Simulation summary

HfCuAg3Zn (space group R3m) by r²SCAN -> lowest zone-center optical phonon frequency (negative if imaginary) -41.90 cm-1
RbCN (space group Pmmn) by r²SCAN -> lowest zone-center optical phonon frequency (negative if imaginary) 37.93 cm-1, one-third of the trace of the high-frequency dielectric tensor 2.017, polarization-averaged long-wavelength refractive index 1.420
rhombohedral La2GaCoO6 (space group R-3, No. 148), lattice parameters set to La2InGaO6 values by PBEsol -> lowest zone-center optical phonon frequency (negative if imaginary) -49.56 cm-1
orthorhombic Hf2ZrTiO8 (space group Cmm2, No. 35), (001) plane strained biaxially by +2.4% by PBEsol -> lowest zone-center optical phonon frequency (negative if imaginary) 48.03 cm-1, one-third of the trace of the high-frequency dielectric tensor 5.514, polarization-averaged long-wavelength refractive index 2.348
orthorhombic Ag2GeTe3 (space group Imm2, No. 44) by PBEsol -> lowest zone-center optical phonon frequency (negative if imaginary) 25.19 cm-1
chalcopyrite AgTlSe2 (space group I-42d, No. 122), (100) plane strained biaxially by -2.25% by PBEsol -> lowest zone-center optical phonon frequency (negative if imaginary) 22.67 cm-1
orthorhombic Na4AgI5 (space group Immm, No. 71) by PBEsol -> lowest zone-center optical phonon frequency (negative if imaginary) -25.73 cm-1, one-third of the trace of the high-frequency dielectric tensor 4.128, polarization-averaged long-wavelength refractive index 2.032
tetragonal MgNi2Al (space group P4/mmm, No. 123), +0.75% [110] uniaxial strain by r²SCAN -> lowest zone-center optical phonon frequency (negative if imaginary) 173.2 cm-1
rock-salt CdS (space group Fm-3m, No. 225), +1.5% [001] uniaxial strain by r²SCAN -> lowest zone-center optical phonon frequency (negative if imaginary) 104.6 cm-1
ZrGaSi2 (space group I4/mmm) by PET-OMAD-S (machine-learned potential) -> lowest zone-center optical phonon frequency (negative if imaginary) 96.97 cm-1
tetragonal TaAs (space group I4_1md, No. 109), +1.5% [001] uniaxial strain by PBEsol -> lowest zone-center optical phonon frequency (negative if imaginary) 124.1 cm-1
triclinic HHgCl3 (space group P-1, No. 2), pressure: 3 GPa by r2SCAN+D3(BJ) -> lowest zone-center optical phonon frequency (negative if imaginary) 21.98 cm-1
Ru2GeO (space group R3m) by PBEsol -> lowest zone-center optical phonon frequency (negative if imaginary) 38.81 cm-1
tetragonal Mg2ScNi3 (space group P4/mmm, No. 123) by PBEsol -> lowest zone-center optical phonon frequency (negative if imaginary) 112.6 cm-1
BaSrSeTe (space group R3m) by PBEsol -> lowest zone-center optical phonon frequency (negative if imaginary) 80.34 cm-1
monoclinic SnWMoS6 (space group Cm, No. 8), +1% [010] uniaxial strain by rVV10 -> lowest zone-center optical phonon frequency (negative if imaginary) 38.08 cm-1
monoclinic Sb4S5 (space group P2_1, No. 4), pressure: 2 GPa by r2SCAN+D3(BJ) -> lowest zone-center optical phonon frequency (negative if imaginary) 30.01 cm-1
trigonal Al2P (space group P-3m1, No. 164) by HISS -> lowest zone-center optical phonon frequency (negative if imaginary) 107.3 cm-1
orthorhombic AuSb2 (space group Pnnm, No. 58) by HSE06 -> lowest zone-center optical phonon frequency (negative if imaginary) 45.01 cm-1
rhombohedral InGaPSb (space group R3m, No. 160) by PBEsol -> lowest zone-center optical phonon frequency (negative if imaginary) 31.71 cm-1
monoclinic WAlO4 (space group C2/m, No. 12), (001) plane strained biaxially by +1% by HSE06 -> lowest zone-center optical phonon frequency (negative if imaginary) 157.1 cm-1
hexagonal Mg6PtGa2 (space group P-62m, No. 189) by PBEsol -> lowest zone-center optical phonon frequency (negative if imaginary) 55.70 cm-1
In3GaSe3S (space group Cm), +1% uniaxial strain along [001] by r2SCAN+D3(BJ) -> lowest zone-center optical phonon frequency (negative if imaginary) 44.39 cm-1
cubic perovskite BaZrS3 by r²SCAN -> lowest zone-center optical phonon frequency (negative if imaginary) 26.85 cm-1, birefringence (n_e − n_o) 0.000
MgHg2ZnTe4 (space group P3m1) by PET-OMAD-S (machine-learned potential) -> lowest zone-center optical phonon frequency (negative if imaginary) 16.49 cm-1
Ta2Au (space group Fmmm) by HSE06 -> lowest zone-center optical phonon frequency (negative if imaginary) 68.73 cm-1
orthorhombic K2PtAs2 (space group Cmcm, No. 63), lattice parameters set to K2PtP2 values by MACE-MPA-0+D3(BJ) (machine-learned potential) (remark: doubtful: it relaxed to a cell whose proportions differ from the given one's by over 8%) -> lowest zone-center optical phonon frequency (negative if imaginary) 56.01 cm-1
orthorhombic CsCuS (space group Cmcm, No. 63), under uniaxial strain of +2.4% in the [010] direction, other dimensions fixed by r²SCAN -> lowest zone-center optical phonon frequency (negative if imaginary) 34.80 cm-1, one-third of the trace of the high-frequency dielectric tensor 3.835, polarization-averaged long-wavelength refractive index 1.958
theta-TaN (space group P-6m2) by PET-MAD-S 1.6 (machine-learned potential) -> lowest zone-center optical phonon frequency (negative if imaginary) 496.4 cm-1
monoclinic BiSbSTe2 (space group Cm, No. 8) by rVV10 -> lowest zone-center optical phonon frequency (negative if imaginary) 13.03 cm-1
monoclinic Cd6TeS5 (space group Cm, No. 8) by PET-OMat-S+D3(BJ) (machine-learned potential) -> lowest zone-center optical phonon frequency (negative if imaginary) 37.75 cm-1
hexagonal MgSc2B6 (space group P6/mmm, No. 191) by PET-MAD-S 1.6 (machine-learned potential) -> lowest zone-center optical phonon frequency (negative if imaginary) 254.0 cm-1